First-principles data

When hexagonal La3(TeO6)(BO3) in #173 (absolute temperature 600 K) is calculated with DFT-r2SCAN, the lattice thermal conductivity κL is 1.5 W m⁻¹ K⁻¹, the lattice thermal conductivity without isotope scattering is 1.6 W m⁻¹ K⁻¹, the lattice thermal conductivity at a crystallite size of 100 nm is 1.3 W m⁻¹ K⁻¹, the lattice thermal diffusivity (D_lat) is 0.57 mm²/s, the CV is 2.68 MJ/(m³ K) and the heat-capacity-weighted anharmonic phonon linewidth as a percentage of frequency is 4.3.